crystal; symmetry; theory; result
As2Te3; P2_1/c, monoclinic; r²SCAN+rVV10; "unit cell volume 616.8 Å³; number of atoms in the cell 20"
RbAgNd2Se4; Cmcm; PBE; "unit cell volume (Z = 4) 958.1 Å³; volume per atom 29.94 Å³"
Fe-Co-Ni compound Fe2Co3Ni3; P4mm, tetragonal; MACE-MPA-0 (machine-learned potential); unit cell volume (8 atoms) 89.99 Å³
Fe3V2O8(AsO4); Cmcm; r²SCAN+U; unit cell volume (Z = 4) 853.2 Å³
Zr-Ti-Sn compound Zr2TiSn; P4/mmm, tetragonal; r²SCAN; unit cell volume (4 atoms) 83.32 Å³
VWO5; I4mm; MACE-MPA-0 (machine-learned potential); "unit cell volume 244.4 Å³; number of formula units Z 2; volume per atom 17.46 Å³"
barium thorium oxide (BaThO3); R-3c, rhombohedral; r²SCAN; unit cell volume (hexagonal axes, Z = 6) 551.7 Å³
Nb8Al2C3N3; P-3m1, trigonal; MACE-MPA-0 (machine-learned potential); unit cell volume (Z = 1) 205.9 Å³